Calculated properties

| Formula | Symmetry | System | Method | ρλ along the c-axis [10⁻¹⁶ Ω m²] |
|---|---|---|---|---|
| Sr$_2$ZnAl | R3m, no. 160 | - | r²SCAN | 24.67 |
| WMo$_2$ | P4/nmm, no. 129 | cell parameters taken from TaMo$_2$ | r²SCAN | 7.856 |
| Be$_5$Hf | P6/mmm, no. 191 | - | GGA-PBEsol | 20.06 |